DFT results

crystal, space group, system, method, result, measured
LuCuO2, R-3m, "(11-20) face, d_slab = 5.1 Å", r2SCAN, surface ionization potential 3.7 eV, -
LaTiAlGe2, I-4m2, "(100) face, d_slab = 4.1 Å", LDA, surface ionization potential 4.6 eV, -
N-Nb2O5, C2/m, "(30-1) surface, ending in O over NbO2, from the bulk band edges", r2SCAN, surface ionization potential 7.1 eV, Nb2O5 (phase not stated): surface ionisation energy = 7.79 eV
Ca2V2O7, C2/m, "(110) face, terminated by 2 O over Ca, from the bulk band edges", r2SCAN, surface ionization potential 7.2 eV, -
Rb2TeCl2Br4, I4/m, "(101) face, d_slab = 18.3 Å", r2SCAN, surface ionization potential 6.2 eV, -
Ga2AlAs3, Cc, "(010) face, d_slab = 3.5 Å", HISS+SOC, surface ionization potential 6.1 eV, -
Ca2AsI, R-3m, "(11-20) face, d_slab = 6.5 Å", r²SCAN+rVV10, surface ionization potential 3.8 eV, -
C18H10Cl8CuF4N2S2, P-1, "(01-1) face, terminated by H over Cl, from the bulk band edges", r²SCAN+rVV10, surface ionization potential 5.8 eV, -
LuGaO3, P63cm, (11-20) surface, r2SCAN, surface ionization potential 6.2 eV, -
hexagonal WO3, P6/mmm, "(10-10) face, terminated by a half-occupied layer of WO over 2 O, from the bulk band edges", HSE06, surface ionization potential 9.1 eV, -
Ag2InGaTe2Se2, C2, "(11-1) surface, ending in Te over In, from the bulk band edges", HSE06, surface ionization potential 5.7 eV, -
KPO3NH3, P2_1/c, "(001) face, terminated by K over O, from the bulk band edges", r2SCAN, surface ionization potential 5.6 eV, -
Cs2PSe5, P-1, "(001) surface, ending in Se over Cs, from the bulk band edges", HSE06, surface ionization potential 5.4 eV, -
BaCu2Te2, I4/mmm, (001) face, r2SCAN, surface ionization potential 1.5 eV, -
Sr4ScMoO8, P2/m, "(001) face, terminated by 2 O over 2 Sr, from the bulk band edges", HSE06, surface ionization potential 3.0 eV, -
pyrochlore Y2Hf2O7, -, "(110) face, terminated by a half-occupied layer of O over a half-occupied layer of YHf, a half-occupied layer of O and YHfO3, from the bulk band edges", r2SCAN, surface ionization potential 5.9 eV, -
Zn2TeSe, P3m1, "(10-10) face, terminated by ZnTe over ZnSe, from the bulk band edges", HSE06, surface ionization potential 5.6 eV, -
In2Te3, Imm2, "(130) surface, ending in In over Te, from the bulk band edges", r²SCAN+rVV10, surface ionization potential 5.4 eV, -
BaCaGa4O8, Imm2, "(010) surface, ending in Ga2O3 over Ga2O3, from the bulk band edges", HSE06, surface ionization potential 7.8 eV, -
stibivanite-2O (VSb2O5), -, "(010) face, terminated by O over Sb, from the bulk band edges", r²SCAN+U, surface ionization potential 5.7 eV, -
SnS, -, sheet, WC, ionization potential 4.5 eV, -
KInO2, P63/mmc, "(11-20) surface, 6.6 Å film", PBEsol, surface ionization potential 4.3 eV, -
Nb2RuPdSn2, I-42d, "(001) face, terminated by a half-occupied layer of RuPd over Nb2Sn2, from the bulk band edges", HSE06, surface ionization potential 4.7 eV, -
Cd4Te3Se, P-43m, "(110) face, terminated by Cd2TeSe over Cd, from the bulk band edges", r²SCAN+rVV10, surface ionization potential 5.6 eV, -
LiGaCl4, P2_1/c, "(100) face, terminated by Cl over GaCl, from the bulk band edges", r2SCAN, surface ionization potential 8.8 eV, -
Li2NbO3, C2/m, "(010) face, d_slab = 13.2 Å", PBEsol, surface ionization potential 3.8 eV, -
MgHg4S5, I-4m2, "(001) face, terminated by a half-occupied layer of Hg over S, Hg, S, Hg, S and Mg, from the bulk band edges", r²SCAN+rVV10, surface ionization potential 5.7 eV, -
rutile GeO2, P42/mnm, "(110) surface, ending in O over Ge2O2, from the bulk band edges", r2SCAN, surface ionization potential 8.4 eV, -
Ba4MnGa2S6F4, Cmce, "(001) face, terminated by a half-occupied layer of F over Ga, from the bulk band edges", r2SCAN, surface ionization potential 5.2 eV, -
Ca2BiO2(AsO4), Cmc2_1, "(130) face, terminated by CaO over O, from the bulk band edges", r2SCAN, surface ionization potential 5.6 eV, -
Na2Zn2Si2O7, Ama2, (100) face, r2SCAN, surface ionization potential 5.7 eV, -
CoC8O4F4·4H2O, P-1, "(1-10) face, terminated by a half-occupied layer of O over H, from the bulk band edges", r²SCAN+U+rVV10, surface ionization potential 6.2 eV, -